Calculations on Ga3P2As in #21 with DFT (PBEsol) yield a unit-cell volume of 501.9 Å³ and a number of atoms in the cell of 24.